First-principles data

Crystal & Symmetry & Theory & Result \\
\hline
Ti2IrPdCu2Al2 & P-4m2, no. 115 & r2SCAN & energy above the ground-state hull 25 meV/atom; energy of cohesion 5.09 eV per atom; electronic DOS g(EF) 0.57 per eV per atom; band-structure Sommerfeld coefficient γ_band 10.64 mJ/(mol K²); mass per unit volume 8.49 g/cm^3; formation energy per atom including spin-orbit coupling -0.643 eV per atom \\
La5SbSe4 & I4/mmm & r²SCAN+rVV10 & energy above the ground-state hull 21 meV/atom; energy of cohesion 5.58 eV per atom; electronic DOS g(EF) 0.53 per eV per atom; band-structure Sommerfeld coefficient γ_band 12.5 mJ/(mol K²); mass per unit volume 6.37 g/cm^3; formation energy per atom including spin-orbit coupling -2.107 eV per atom \\
Sr3Co4Si4 & I-43m, no. 217 & r2SCAN & energy above the ground-state hull 84 meV/atom; energy of cohesion 4.26 eV per atom; electronic DOS g(EF) 0.55 per eV per atom; band-structure Sommerfeld coefficient γ_band 14.2 mJ/(mol K²); mass per unit volume 5.15 g/cm^3 \\
V2FePt2 & C2/m, no. 12 & r2SCAN & energy above the ground-state hull 129 meV/atom; energy of cohesion 5.49 eV per atom; electronic DOS g(EF) 0.88 per eV per atom; band-structure Sommerfeld coefficient γ_band 10.30 mJ/(mol K²); mass per unit volume 12.93 g/cm^3; formation energy per atom including spin-orbit coupling -0.415 eV per atom \\
Cu6AuSi & P-6m2, no. 187 & r2SCAN & energy above the ground-state hull 40 meV/atom; energy of cohesion 3.96 eV per atom; electronic DOS g(EF) 0.29 per eV per atom; band-structure Sommerfeld coefficient γ_band 5.44 mJ/(mol K²); mass per unit volume 10.15 g/cm^3; formation energy per atom including spin-orbit coupling -0.034 eV per atom \\
BaCu2Al & P63/mmc, no. 194 & r2SCAN & energy above the ground-state hull 0.0 meV/atom; energy of cohesion 3.58 eV per atom; electronic DOS g(EF) 0.49 per eV per atom; band-structure Sommerfeld coefficient γ_band 4.68 mJ/(mol K²); mass per unit volume 5.26 g/cm^3 \\
Au2AsTe & Cm & r²SCAN+rVV10 & energy above the ground-state hull 87 meV/atom; energy of cohesion 3.26 eV per atom; electronic DOS g(EF) 0.31 per eV per atom; band-structure Sommerfeld coefficient γ_band 2.88 mJ/(mol K²); mass per unit volume 10.53 g/cm^3; formation energy per atom including spin-orbit coupling 0.039 eV per atom \\
Pt3AuO6 & Cmmm, no. 65 & r2SCAN & energy above the ground-state hull 102 meV/atom; energy of cohesion 4.21 eV per atom; electronic DOS g(EF) 0.15 per eV per atom; band-structure Sommerfeld coefficient γ_band 3.6 mJ/(mol K²); mass per unit volume 12.35 g/cm^3; formation energy per atom including spin-orbit coupling -0.472 eV per atom \\
Ti3Au4In & P4/mmm, no. 123 & r2SCAN & energy above the ground-state hull 62 meV/atom; energy of cohesion 4.15 eV per atom; electronic DOS g(EF) 0.64 per eV per atom; band-structure Sommerfeld coefficient γ_band 12.00 mJ/(mol K²); mass per unit volume 12.32 g/cm^3; formation energy per atom including spin-orbit coupling -0.412 eV per atom \\
CaNi4GeP2 & P4/mmm, no. 123 & r2SCAN & energy above the ground-state hull 57 meV/atom; energy of cohesion 4.56 eV per atom; electronic DOS g(EF) 0.55 per eV per atom; band-structure Sommerfeld coefficient γ_band 10.32 mJ/(mol K²); mass per unit volume 6.18 g/cm^3 \\
La3Rh2Al4 & C2/m, no. 12 & r2SCAN & energy above the ground-state hull 79 meV/atom; energy of cohesion 4.80 eV per atom; electronic DOS g(EF) 0.67 per eV per atom; band-structure Sommerfeld coefficient γ_band 14.22 mJ/(mol K²); mass per unit volume 5.89 g/cm^3 \\
YRh2P & Cmcm, no. 63 & r2SCAN & energy above the ground-state hull 0.0 meV/atom; energy of cohesion 5.77 eV per atom; electronic DOS g(EF) 0.40 per eV per atom; band-structure Sommerfeld coefficient γ_band 3.76 mJ/(mol K²); mass per unit volume 7.96 g/cm^3 \\